Formula & Space group & System & Functional & Result \\
\hline
tetragonal intermetallic Zr$_5$Mn$_4$Cu & P4/mmm & - & r2SCAN & ρλ figure of merit along the worst transport axis 205 ×10⁻¹⁶ Ω m² \\
Co4Sn7Ge & Amm2 & - & r2SCAN & ΔE$_f$ 0.13 eV per atom \\
orthorhombic vanadium tungsten boride VWB$_3$ & Cmcm & - & r2SCAN & bulk modulus K 323 GPa \\
(100) tetragonal intermetallic Y$_3$ScAg$_4$ surface & P4/mmm & Y$_3$Sc termination above 4 Ag and, on the other side, 4 Ag termination above Y$_3$Sc & r2SCAN & mean surface energy γ 1.30 J m⁻²; mean tensile surface stress τ (in-plane average) 0.8 N/m \\
AlNbO4 & F-43m & - & MACE-MPA-0 (machine-learned potential) & bulk modulus K 81 GPa \\
orthorhombic barium lanthanum silver sulfide BaLaAgS$_3$ & Pnma & - & r2SCAN+rVV10 & density ρ 5.12 g cm⁻³; energy above the convex hull of competing phases -20 meV atom⁻¹; energy of cohesion 5.08 eV per atom \\
trigonal hafnium titanium nitride HfTiN & P3m1 & - & r2SCAN & C11 358 GPa; C12 52.1 GPa; C13 95.2 GPa; C33 371 GPa; C44 49.6 GPa; C14 44.3 GPa \\
tetragonal niobium titanium aluminum boride NbTi$_2$AlB & P4/mmm & using the HfTi$_2$AlB cell parameters & HSE06 & lowest q = 0 optical phonon frequency ν$_{opt}$ (minus sign if imaginary) 151.8 cm^-1 \\